Calculated properties

tetragonal La3Pd12Ta (space group P4/mmm); r²SCAN; shear modulus: 57.2 GPa; Young's modulus: 150 GPa; Poisson coefficient: 0.31; theoretical density: 11 g cm⁻³; bulk modulus: 135 GPa; A_U: 0.03
tetragonal GaInTe4Zn (space group I-4); r2SCAN and r2SCAN+rVV10 (remark: signs depend on the cell's orientation); linear EO (Pockels) coefficient r63: -5.75 pm/V; linear EO (Pockels) coefficient r41: -4.93 pm/V; linear EO (Pockels) coefficient r51: 0.94 pm/V; linear EO (Pockels) coefficient r13: 0.70 pm/V
monoclinic Cl8MnNa2Np (space group P2/m), Mössbauer signal from 237Np nuclei; r²SCAN; δ_IS (Np, rel. to NpAl2): -4 mm/s
tetragonal Ag3MgSn4Sr2 (space group P-4m2); r²SCAN; λ_dip (reflectance): 540 nm; reflectivity at the bottom of the spectral dip: 42 %